DFT results

* La4Al3O10 in I4/mmm: r²SCAN visible light transmission (VLT) through a 10 nm film 88 %, spectral width of the indefinite-permittivity range 0.34 eV, absorptive part ε_2 of the interband dielectric function averaged from 800 to 2500 nm 1.8